Q: What does r2SCAN meta-GGA give for KAlMo₂O₈ [P3̄m1]?
A: The volume is 15.6 Å^3/atom.

Q: What does DFT (PBEsol) give for HgZn₂SSe₂ [I4̄m2]?
A: The bulk modulus B_0 is 64 GPa.

Q: What does PW91 give for Ta₃Ag [Pm3̄m]?
A: The near-Fermi-level density of states (DOS, window half-width ≈ 0.2 eV) is 1.166 states/eV per atom and the average v_F is 3.803 10⁵ m/s.

Task: estimate the r²SCAN+D4 result for β-TeO₂.
Answer: enthalpy of formation -1.10 eV/atom
Measurements on it find a formation enthalpy of -323 kJ/mol (orthorhombic).